Calculated properties

Compound  Symmetry  Method  Result
Ga1 Nb1 O12 P2 S1  Cc, monoclinic  r²SCAN+SOC  spin-orbit-induced spin splitting in the valence band 0.00 meV; CB spin splitting 0.00 meV
thallium hexafluorosilicate (Tl₂SiF₆)  Fm-3m, cubic  r²SCAN+SOC  spin-orbit-induced spin splitting in the valence band 0.00 meV; valence-band spin-splitting strength αv 0.00 eV Å; CB spin splitting 0.00 meV; spin-splitting coefficient α for conduction electrons 0.00 eV Å
Ag1 Br6 Rb1 Zr1  P-31c, trigonal  r²SCAN+SOC  spin-orbit-induced spin splitting in the valence band 0.00 meV; valence-band spin-splitting strength αv 0.00 eV Å; CB spin splitting 0.00 meV; spin-splitting coefficient α for conduction electrons 0.00 eV Å
CaLaCuSeS2  Cmcm  r²SCAN+SOC  spin-orbit-induced spin splitting in the valence band 0.00 meV; valence-band spin-splitting strength αv 0.00 eV Å; CB spin splitting 0.00 meV; spin-splitting coefficient α for conduction electrons 0.00 eV Å
SrSF  C2/m  r²SCAN+SOC  spin-orbit-induced spin splitting in the valence band 0.00 meV; valence-band spin-splitting strength αv 0.00 eV Å; CB spin splitting 0.00 meV; spin-splitting coefficient α for conduction electrons 0.00 eV Å
C₁₂H₈O₄N₂  P-1, triclinic  r²SCAN+SOC  spin-orbit-induced spin splitting in the valence band 0.00 meV; valence-band spin-splitting strength αv 0.00 eV Å; CB spin splitting 0.00 meV; spin-splitting coefficient α for conduction electrons 0.00 eV Å
Ca1 Te4 Y2  Cmcm, orthorhombic  r²SCAN+SOC  spin-orbit-induced spin splitting in the valence band 0.00 meV; valence-band spin-splitting strength αv 0.00 eV Å; CB spin splitting 0.00 meV; spin-splitting coefficient α for conduction electrons 0.00 eV Å
HZO (HfZrO₄)  P-4m2, tetragonal  r²SCAN+SOC  spin-orbit-induced spin splitting in the valence band 15 meV; CB spin splitting 0.00 meV
H8 Li1 N1 O8 P2  P2₁/c, monoclinic  r²SCAN+SOC  spin-orbit-induced spin splitting in the valence band 0.00 meV; valence-band spin-splitting strength αv 0.00 eV Å; CB spin splitting 0.00 meV; spin-splitting coefficient α for conduction electrons 0.00 eV Å
C₁₀H₁₅NO₃  P2₁, monoclinic  r²SCAN+SOC  spin-orbit-induced spin splitting in the valence band 0.00 meV; CB spin splitting 0.00 meV
Br5 Pb2 Rb1  I4/mcm, tetragonal  r²SCAN+SOC  spin-orbit-induced spin splitting in the valence band 0.00 meV; valence-band spin-splitting strength αv 0.00 eV Å; CB spin splitting 0.00 meV; spin-splitting coefficient α for conduction electrons 0.00 eV Å
Ca3 Ge2 P4  P2₁/c, monoclinic  r²SCAN+SOC  spin-orbit-induced spin splitting in the valence band 0.00 meV; valence-band spin-splitting strength αv 0.00 eV Å; CB spin splitting 0.00 meV; spin-splitting coefficient α for conduction electrons 0.00 eV Å
Ag1 Nb1 S4  P1, triclinic  r²SCAN+SOC  spin-orbit-induced spin splitting in the valence band 10 meV; CB spin splitting 23 meV
Cl1 I1 Rb2  R-3m, rhombohedral  r²SCAN+SOC  spin-orbit-induced spin splitting in the valence band 0.00 meV; valence-band spin-splitting strength αv 0.00 eV Å; CB spin splitting 0.00 meV; spin-splitting coefficient α for conduction electrons 0.00 eV Å